First-principles data

* RuIrAu2 in I-4m2: OFR2 density of states within about 0.2 eV of the Fermi level 1.210 states/eV per atom, mean Fermi velocity 2.676 10⁵ m/s
* TiₓSc₁₋ₓAu₄ (x = 0.5) in I4/m, tetragonal, random solid solution: r²SCAN volume 17 Å³/atom
* Ti₃Fe₂Ga₃ in P6̄2m, hexagonal: r²SCAN nearest neighbours (Ti–Fe) 2.51 Å, nearest neighbours (Fe–Ga) 2.60 Å
* Sc₂PTe in P6₃/mmc, hexagonal: r²SCAN electrons per atom (filled shells, Sc 3d) 1.9, band centre from the Fermi level (filled shells, Sc 3d) -2.83 eV, electrons per atom (filled shells, P 3p) 4.1, band centre from the Fermi level (filled shells, P 3p) -3.43 eV, electrons per atom (filled shells, Te 5s) 1.7, band centre from the Fermi level (filled shells, Te 5s) -12.15 eV
* TbFe₂Si₂ in I4/mmm, tetragonal: r²SCAN interband ε2 (3 eV) 12, interband ε2 (5 eV) 7.6
* Sr2SmCu2NbO8 in I4/mcm: r2SCAN+U (remark: 4f levels left out) theoretical least direct gap 1.68 eV
* LuIn₃GaN₅ in R3m, rhombohedral: r²SCAN mean electron mass 0.10 m_e
* Pb₂NbIrO₆ in P4/mmm, tetragonal, P4/mmm ordered phase, 67% dissimilar pairs: DFT-LDA (remark: doubtful: it includes the strain energy of another functional's geometry) energy relative to the Fm-3m order 39.44 meV/atom
* antimony trioxide in C2/m, monoclinic: r2SCAN+rVV10 energy above hull 36 meV/atom, cohesive energy 4.24 eV/atom, density 5.59 g/cm³, formation energy with spin-orbit coupling -1.399 eV/atom; vs measured: Sb2O3 (orthorhombic, Pccn): density = 5.7 g/cm³ (approximate); Sb2O3 (phase not stated): cohesive energy = 4.14 eV per atom (heats of formation); Sb4O6 (phase not stated): formation enthalpy = -1441 kJ/mol, or -1.493 eV/atom (298.15 K)
* Mg3ZnO4 in Cm, Zn on Mg's site, site 2a at 0.5 0 0.5, in the growth that favours it most: r2SCAN with HSE06 band edges (remark: Its formation energy is below zero at every Fermi level, so either the crystal takes up this defect in bulk, or a competing phase that would limit it isn't listed) formation energy with Fermi level at valence band top (charge 0) -0.15 eV
* Ca2NiCoN2 in Pmmm: r²SCAN Curie Weiss temperature -690 K
* tetragonal barium molybdate, vanadium substituting for molybdenum: HSE transition level above valence band (+2/+1) 0.95 eV, transition level below conduction band (+2/+1) 4.63 eV, transition level above valence band (+1/-1) 1.83 eV, transition level below conduction band (+1/-1) 3.75 eV